1. CrCo4Ga3 (P4/mmm), at 4 GPa: GGA-PBEsol volumetric strain -1.815 %
2. rhombohedral Ba2CuZn (R3m), at 4.5 GPa: r²SCAN volumetric strain -26.99 %
3. tetragonal MgHg4STe4 (I-4m2), at 6 GPa: r²SCAN volumetric strain -10.42 %
4. tetragonal CuZrP2 (P4/nmm), at 6 GPa: r²SCAN volumetric strain -3.833 %